| compound | space group | theory | remark | result |
|---|---|---|---|---|
| Pm3Nb2N6 | I4/mmm | r2SCAN | - | mass density 7.37 g cm⁻³; signed distance to the hull of all other phases (positive above) -12 meV atom⁻¹; density of states at the Fermi level 0.13 per eV per atom |
| Li2Cu3 | P-1 | PBEsol | - | mass density 5.23 g cm⁻³; signed distance to the hull of all other phases (positive above) 11 meV atom⁻¹; density of states at the Fermi level 0.32 per eV per atom |
| Cs3RbPb5Po(CO3)4F4 | R3m | r2SCAN | - | mass density 5.86 g cm⁻³; signed distance to the hull of all other phases (positive above) 17 meV atom⁻¹ |
| IrPt2Cu2 | P2_1/m | PBEsol | - | mass density 17.35 g cm⁻³; signed distance to the hull of all other phases (positive above) 43 meV atom⁻¹; density of states at the Fermi level 0.63 per eV per atom |
| LuPtPb | F-43m | r2SCAN | - | mass density 13.21 g cm⁻³; signed distance to the hull of all other phases (positive above) -6 meV atom⁻¹; cohesive energy (E_coh) 5.21 eV per atom; density of states at the Fermi level 0.79 per eV per atom |
| Ti2HgC | P-3m1 | r2SCAN | - | mass density 8.53 g cm⁻³; signed distance to the hull of all other phases (positive above) 62 meV atom⁻¹; cohesive energy (E_coh) 4.98 eV per atom; density of states at the Fermi level 0.43 per eV per atom |
| amorphous Co60Fe20B20 | - | r2SCAN | a learned potential made the glass | ρ 8.10 g cm⁻³ |
| Fe7Al12 | P-1 | r2SCAN | - | mass density 4.61 g cm⁻³; signed distance to the hull of all other phases (positive above) 23 meV atom⁻¹; cohesive energy (E_coh) 4.22 eV per atom; density of states at the Fermi level 0.38 per eV per atom |
| Mg4GeSe5 | I4/m | r2SCAN+rVV10 | - | mass density 4.52 g cm⁻³; signed distance to the hull of all other phases (positive above) 38 meV atom⁻¹; cohesive energy (E_coh) 3.68 eV per atom |
| Be4PaN4 | I4_1/amd | r2SCAN | - | mass density 6.42 g cm⁻³; signed distance to the hull of all other phases (positive above) 196 meV atom⁻¹; cohesive energy (E_coh) 5.70 eV per atom |
| HfTiAg4Al2 | P-6m2 | r2SCAN | - | mass density 8.338 g cm⁻³; average distance from each atom to its closest neighbor 2.690 Å; lattice parameter a 4.416 Å; unit cell dimension c 8.395 Å; avg. NN distance at the Ag site (11 neighbors) 2.823 Å |
| Mg7Zn16BeS24 | Pm | r2SCANh | - | mass density 3.41 g cm⁻³; signed distance to the hull of all other phases (positive above) 23 meV atom⁻¹ |